Calculated properties

Within r2SCAN meta-GGA, Al1 Ir2 Mn2 Si1 Ti2 (P-4m2) is found to have a conventional cell volume (Z = 1) of 105.3 Å³.
HfTi3Se8 (C2/m) was studied in DFT (PBEsol), where its conventional cell volume equals 517.1 Å³ and its number of atoms in the cell equals 24.